DFT results

According to MEAM (force field), cubic Co<sub>3</sub>NiMn<sub>4</sub> (space group Im-3m) has a cell volume V (Z = 2) of 182.1 Å³.
According to DFT-LDA, monoclinic Cs<sub>2</sub>TlInI<sub>4</sub> (space group P2/m) has a cell volume V of 356.5 Å³ and a number of formula units Z of 1.
At the r2SCAN meta-GGA level, tetragonal TaNbRe<sub>4</sub>Mo<sub>2</sub> (space group P-4m2) shows a cell volume V of 125.3 Å³ and a number of atoms in the cell of 8.
At the GFN1-xTB (tight binding) level, monoclinic W<sub>3</sub>SSe<sub>5</sub> (space group Cm) (remark: doubtful: it relaxed to a cell whose proportions differ from the given one's by over 8%) shows a cell volume V (18 atoms) of 326.2 Å³.
At the DFT (PBEsol) level, 2H delafossite copper(I) aluminate shows a cell volume V of 80.19 Å³ and a number of atoms in the cell of 8.
According to DFT (PBE), TaNb2S6 (space group P-31m) has a cell volume V of 199.4 Å³, a number of formula units Z of 1 and a volume per atom of 22.16 Å³.
According to HSE06 hybrid DFT, Zr2WNb2C5 (space group R-3m) has a cell volume V (hexagonal axes) of 690.0 Å³ and a number of formula units Z of 6.
At the DFT (PBEsol) level, orthorhombic Ti<sub>2</sub>ReBe (space group Pmma) shows a cell volume V of 110.5 Å³ and a number of atoms in the cell of 8.
At the r2SCAN meta-GGA level, SrCuGaAl (space group R3m) shows a cell volume V (hexagonal axes, 12 atoms) of 266.8 Å³.
At the r2SCAN meta-GGA level, δ-WN (space group P-6m2) shows a cell volume V of 20.36 Å³ and a number of formula units Z of 1.
At the r2SCAN+rVV10 level, LiNbO3-type magnesium metatitanate (space group R3c) shows a cell volume V (hexagonal axes) of 303.6 Å³ and a number of formula units Z of 6.
According to r2SCAN meta-GGA, orthorhombic Sc<sub>2</sub>TiNi<sub>4</sub>Ge<sub>4</sub> (space group Immm) has a cell volume V of 319.4 Å³ and a number of atoms in the cell of 22.
According to r2SCAN+rVV10, trigonal Ba<sub>7</sub>W<sub>5</sub>O<sub>21</sub> (space group P-3m1) has a cell volume V (33 atoms) of 458.0 Å³ and a volume per atom of 13.88 Å³.
According to r2SCAN+rVV10, orthorhombic CsMnPuS<sub>3</sub> (space group Cmcm) has a cell volume V (Z = 4) of 673.2 Å³ and a volume per atom of 28.05 Å³.
According to r2SCAN meta-GGA, Tl2PdF4 (space group I4/mmm) has a cell volume V (Z = 2) of 252.6 Å³ and a volume per atom of 18.04 Å³.
At the r2SCAN meta-GGA level, K2Pb2Se3 (space group R3) shows a cell volume V (hexagonal axes) of 1376 Å³ and a number of formula units Z of 6.
According to HSE06 hybrid DFT, tetragonal Ra<sub>2</sub>AcNbO<sub>6</sub> (space group I4/m) has a cell volume V of 343.4 Å³ and a number of atoms in the cell of 20.
At the DFT (PBE) level, cubic titanium orthosilicate (space group F-43m) shows a cell volume V of 502.6 Å³ and a number of formula units Z of 4.
According to r2SCAN+D3(BJ), tetragonal mercury(I) fluoride (space group I4/mmm) has a cell volume V of 144.3 Å³ and a number of atoms in the cell of 8.
At the r2SCAN meta-GGA level, B2 ScCu (space group Pm-3m) shows a cell volume V of 33.92 Å³ and a number of atoms in the cell of 2.
According to HSE06 hybrid DFT, tetragonal Ti<sub>2</sub>IrPtNi<sub>2</sub>Ga<sub>2</sub> (space group P-4m2) has a cell volume V of 109.6 Å³, a number of atoms in the cell of 8 and a volume per atom of 13.70 Å³.
According to r2SCAN meta-GGA, monoclinic YPaPoO<sub>6</sub> (space group C2/m) has a cell volume V (Z = 4) of 469.4 Å³.
At the r2SCAN+SOC level, tetragonal Ge<sub>2</sub>BC<sub>2</sub> (space group I4/mmm) shows a cell volume V (10 atoms) of 122.6 Å³.
At the r2SCAN meta-GGA level, ZrNbO4F (space group Cc) shows a cell volume V (Z = 4) of 360.4 Å³.
According to MS-B86bl, SNAS (Sr<sub>3</sub>Al<sub>3</sub>Si<sub>2</sub>NbO<sub>14</sub>) has a cell volume V (23 atoms) of 304.0 Å³.
At the r2SCAN meta-GGA level, cubic lead zinc tungstate (space group Fm-3m) shows a cell volume V (Z = 4) of 511.2 Å³ and a volume per atom of 12.78 Å³.
At the PBE+D3(BJ) level, In2Ga2AlSb5 (space group Imm2) shows a cell volume V of 633.4 Å³, a number of formula units Z of 2 and a volume per atom of 31.67 Å³.
According to DFT (PBEsol), monoclinic CuAu<sub>5</sub> (space group P2/m) has a cell volume V (Z = 1) of 98.47 Å³.
According to HSE06 hybrid DFT, trigonal Rb<sub>6</sub>Te<sub>2</sub>SeS (space group P3) has a cell volume V of 420.1 Å³, a number of formula units Z of 1 and a volume per atom of 42.01 Å³.
At the DFT (PBE) level, trigonal TaSiGe<sub>2</sub> (space group P3m1) shows a cell volume V (12 atoms) of 279.6 Å³.
At the r2SCAN meta-GGA level, monoclinic InNb<sub>2</sub>O<sub>6</sub> (space group C2/m) shows a cell volume V (Z = 2) of 243.5 Å³.
At the PET-OMAD-S (machine-learned potential) level, trigonal CdZn<sub>2</sub>BiSb (space group P-3m1) shows a cell volume V of 242.7 Å³ and a number of atoms in the cell of 10.